{"formula": "Ta4Nb4HfTiC10", "sg": "P2/m, #10", "xc": "AM05", "remark": "doubtful: it includes the strain energy of another functional's geometry", "ΔE_mix vs. R-3m Ta2Nb2TiC5 and R-3m Ta2Nb2HfC5 [meV per atom]": 3.485}